1. K<sub>2</sub>Li<sub>2</sub>P<sub>2</sub>O<sub>7</sub> (C2/c, #15): r²SCAN volume 13 Å³/atom